Computed values

Task: estimate the r2SCAN+rVV10 result for monoclinic NbWO2F6 in Cm, #8.
Answer: ratio of the highest to the middle plasma frequency 15.3